Calculated properties

Calculations on Ba3CaFe2O9 (P63/mmc) with r2SCAN+U yield a bulk elastic modulus of 111 GPa.
With r2SCAN shifted to the HSE06 gap, we obtain for Rb3Ca2HgF9 (P-3m1) a direct-transition absorption onset at α = 1 × 10⁴ cm⁻¹ of 7.01 eV, a theoretical blueshift of the absorption onset from the bandgap of 1.31 eV, a direct-transition absorption onset at α = 10 × 10⁴ cm⁻¹ of 7.17 eV, an α_direct at λ = 589 nm of 0.00 per μm and a theoretical maximum power conversion efficiency of a 0.5 μm thick solar cell from direct absorption of 0.0 %.
Calculations on holes in Na2Cd(SO4)2 (sodium cadmium sulfate) (C2/c) with HSE06 + SOC yield a Seebeck coefficient (1e+18 cm⁻³ doping, 300 K) of 692 μV/K, a Seebeck coefficient (1e+19 cm⁻³ doping, 300 K) of 493 μV/K, a Seebeck coefficient (1e+20 cm⁻³ doping, 300 K) of 297 μV/K and a Seebeck coefficient (1e+21 cm⁻³ doping, 300 K) of 115 μV/K.
Calculations on Ca4BiNTe (Cmcm) with r2SCAN + SOC (remark: The undoped crystal's own electrons and holes change the coefficient by 10 μV/K or more up to 10¹⁸ per cm³ at 900 K, and the second set's often at heavier doping and lower temperature too. Those values hang on the gap, and on giving electrons and holes the same relaxation time. r2SCAN usually makes a gap too narrow. HSE06 gives these bands a gap of 0.87 eV) yield a thermopower S (undoped, c direction, 300 K) of -57 μV/K, a thermopower S (undoped, c direction, 600 K) of -82 μV/K and a thermopower S (undoped, c direction, 900 K) of -75 μV/K.
With r2SCAN, we obtain for SrLaCuGaO5 (Cm) a 1D u_rms(Sr) at 298 K of 0.081 angstrom, a 1D u_rms(La) at 298 K of 0.077 angstrom, a 1D u_rms(Cu) at 298 K of 0.074 angstrom, a 1D u_rms(Ga) at 298 K of 0.073 angstrom and a 1D u_rms(O) at 298 K of 0.097 angstrom.
Calculations on Na-site Er (ErNa) in Na5Nd4Si4O16F (I-4) (at (0.09, 0.39, 0.48), Wyckoff 8g, synthesis conditions most conducive to this defect) with r2SCAN with HSE06 band edges yield a formation energy (charge +2, Fermi level at VBM) of -7.21 eV and a formation energy (charge 0, Fermi level at VBM) of 3.88 eV.
Calculations on Ca4In3Ge4 (C2/m) with r2SCAN yield a 5s orbital population per In atom (occupied states) of 1.3, a normalized first moment of the occupied In 5s projected density of states about EF of -5.84 eV, a 5p orbital population per In atom (occupied states) of 2.2, a normalized first moment of the occupied In 5p projected density of states about EF of -3.66 eV, a 4s orbital population per Ge atom (occupied states) of 1.5 and a normalized first moment of the occupied Ge 4s projected density of states about EF of -8.57 eV.
With r2SCAN, we obtain for the Si 2p core level of Mg2SnSiP4 (I-4) (reference: silicon, in space group 227) a binding energy EB (E_VBM = 0) of 99.56 eV, a core-level shift of 0.77 eV, an initial-state CLS of 0.50 eV and a final-state contribution to the core-level shift of 0.27 eV.